Simulation summary

Compound & Symmetry & Case & Method & Remark & Result \\
\hline
Rb$_2$Te$_5$ & C2/m & valence-band holes & HSE06 with spin–orbit coupling & - & peak thermoelectric power factor per relaxation time at 300 K 13 ×10¹⁰ W/(m K² s); peak thermoelectric power factor per relaxation time at 600 K 31 ×10¹⁰ W/(m K² s); peak thermoelectric power factor per relaxation time at 900 K 44 ×10¹⁰ W/(m K² s) \\
Sr3BN3 & P4/mmm & electrons & r2SCAN with spin–orbit coupling & The undoped crystal's own electrons and holes change the coefficient by 10 μV/K or more up to 10¹⁸ per cm³ at 900 K, and the second set's often at heavier doping and lower temperature too. Those values hang on the gap, and on giving electrons and holes the same relaxation time. r2SCAN usually makes a gap too narrow. HSE06 gives these bands a gap of 1.30 eV & peak thermoelectric power factor per relaxation time at 600 K for a thermopower magnitude of 100 μV/K or more 7.1 ×10¹⁰ W/(m K² s) \\
NH4LiPO3F & P21/c & holes & HSE06 with spin–orbit coupling & The holes are so heavy that they may hop rather than move in bands, which the calculation assumes & peak thermoelectric power factor per relaxation time at 300 K 4.6 ×10¹⁰ W/(m K² s); peak thermoelectric power factor per relaxation time at 600 K 5.4 ×10¹⁰ W/(m K² s); peak thermoelectric power factor per relaxation time at 900 K 5.2 ×10¹⁰ W/(m K² s) \\
CaGaAlSe4 & P4/nbm & holes & HSE06 with spin–orbit coupling & - & peak thermoelectric power factor per relaxation time at 300 K 15 ×10¹⁰ W/(m K² s); peak thermoelectric power factor per relaxation time at 600 K 29 ×10¹⁰ W/(m K² s); peak thermoelectric power factor per relaxation time at 900 K 42 ×10¹⁰ W/(m K² s) \\
lanthanum copper oxysulfide (LaCuOS) & P4/nmm & negative charge carriers (e⁻) & r2SCAN with spin–orbit coupling & - & peak thermoelectric power factor per relaxation time at 900 K for a thermopower magnitude of 100 μV/K or more 19 ×10¹⁰ W/(m K² s) \\
cesium bismuth bromide (Cs$_3$Bi$_2$Br$_9$) & P-3m1 & negative charge carriers (e⁻) & r2SCAN with spin–orbit coupling & - & peak thermoelectric power factor per relaxation time at 300 K 3.5 ×10¹⁰ W/(m K² s); peak thermoelectric power factor per relaxation time at 600 K 9.1 ×10¹⁰ W/(m K² s); peak thermoelectric power factor per relaxation time at 900 K 13 ×10¹⁰ W/(m K² s) \\
NbO2 & C2/m & electrons & r2SCAN with spin–orbit coupling & The undoped crystal's own electrons and holes change the coefficient by 10 μV/K or more up to 10²⁰ per cm³ at 300 K, up to 10²¹ at 600 K and up to 10²¹ at 900 K, and the second set's often at heavier doping and lower temperature too. Those values hang on the overlap, and on giving electrons and holes the same relaxation time. r2SCAN can close a real gap. HSE06 gives these bands a gap of 0.33 eV & peak thermoelectric power factor per relaxation time at 300 K 5.0 ×10¹⁰ W/(m K² s); peak thermoelectric power factor per relaxation time at 600 K 8.4 ×10¹⁰ W/(m K² s); peak thermoelectric power factor per relaxation time at 900 K 8.7 ×10¹⁰ W/(m K² s) \\
SrIn2Se2S2 & Cccm & holes & r2SCAN with spin–orbit coupling & - & peak thermoelectric power factor per relaxation time at 300 K 11 ×10¹⁰ W/(m K² s); peak thermoelectric power factor per relaxation time at 600 K 25 ×10¹⁰ W/(m K² s); peak thermoelectric power factor per relaxation time at 900 K 34 ×10¹⁰ W/(m K² s) \\
B-tantala & - & negative charge carriers (e⁻) & r2SCAN with spin–orbit coupling & - & peak thermoelectric power factor per relaxation time at 300 K 19 ×10¹⁰ W/(m K² s); peak thermoelectric power factor per relaxation time at 600 K 31 ×10¹⁰ W/(m K² s); peak thermoelectric power factor per relaxation time at 900 K 36 ×10¹⁰ W/(m K² s) \\
Na$_3$AlP$_2$ & Ibam & negative charge carriers (e⁻) & r2SCAN with spin–orbit coupling & - & peak thermoelectric power factor per relaxation time at 300 K for a thermopower magnitude of 100 μV/K or more 7.9 ×10¹⁰ W/(m K² s) \\
Cu2ZnSnS4 & I-42m & electrons & r2SCAN with spin–orbit coupling & The undoped crystal's own electrons and holes change the coefficient by 10 μV/K or more up to 10¹⁸ per cm³ at 600 K and up to 10¹⁹ at 900 K, and the second set's often at heavier doping and lower temperature too. Those values hang on the gap, and on giving electrons and holes the same relaxation time. r2SCAN usually makes a gap too narrow. HSE06 gives these bands a gap of 1.16 eV & peak thermoelectric power factor per relaxation time at 300 K 3.9 ×10¹⁰ W/(m K² s); peak thermoelectric power factor per relaxation time at 600 K 13 ×10¹⁰ W/(m K² s); peak thermoelectric power factor per relaxation time at 900 K 23 ×10¹⁰ W/(m K² s) \\
BaGeTeO6 & P312 & holes & r2SCAN with spin–orbit coupling & - & peak thermoelectric power factor per relaxation time at 300 K 24 ×10¹⁰ W/(m K² s); peak thermoelectric power factor per relaxation time at 600 K 25 ×10¹⁰ W/(m K² s); peak thermoelectric power factor per relaxation time at 900 K 24 ×10¹⁰ W/(m K² s) \\